Calculated properties

r²SCAN run on ZrNi2Zn3 (space group Imm2) finished: modulus of elasticity in shear = 62 GPa, elastic modulus (E) = 164 GPa
r²SCAN run on Mg2Pd5 (space group No. 15) finished: modulus of elasticity in shear = 45.0 GPa, elastic modulus (E) = 121 GPa, Poisson's ratio (μ) = 0.35, density = 9.00 g/cm³, bulk modulus = 134 GPa, universal anisotropy = 0.74
r2SCAN+U run on MgCoF6 (space group No. 163) finished: modulus of elasticity in shear = 39.0 GPa, elastic modulus (E) = 93.1 GPa, Poisson's ratio (μ) = 0.19, density = 3.75 g/cm³, bulk modulus = 49.5 GPa, universal anisotropy = 0.54
r2SCAN+rVV10 run on Li10RhIrPd8In12 (space group No. 216) finished: modulus of elasticity in shear = 31 GPa, elastic modulus (E) = 85 GPa